Computed values

MnFe$_{3}$ [R$\bar{3}$m, #166], [0001] axis strained uniaxially by +2.4% | SCAN (remark: doubtful: the run may have ended in a false, metastable or unconverged electronic or spin state) | density of states N(E) averaged over approximately E$_{F}$ ± 0.2 eV 0.632 states/eV per atom | average band velocity magnitude at E$_{F}$ 3.913 10⁵ m/s | spin polarisation near the Fermi level 20.39 % | maximum local spin moment 2.410 μ_B
NiNb$_{2}$S$_{4}$Se$_{2}$ [C2/m, #12], nanosheet, 1 layer thick | rVV10 | density of states N(E) averaged over approximately E$_{F}$ ± 0.2 eV 0.206 states/eV per atom
La$_{2}$Pd$_{6}$In(10$\bar{1}$1) slab [P$\bar{3}$m1, #164], 15.5 Å thin film | PBEsol | density of states N(E) averaged over approximately E$_{F}$ ± 0.2 eV 0.308 states/eV per atom
VSe [P63/mmc] | r2SCAN+SOC (remark: not the ground state) | density of states N(E) averaged over approximately E$_{F}$ ± 0.2 eV 0.103 states/eV per atom | maximum local spin moment 2.654 μ_B | maximum magnitude of the site-projected orbital moment 0.019 μ_B